Calculated properties

Ba3Np2O7 (space group I4/mmm) / r2SCAN / ΔE_hull: 24 meV/atom / cohesive energy (E_coh): 6.19 eV per atom / ρ_calc: 7.55 g/cm^3 / formation energy with SOC: -3.300 eV per atom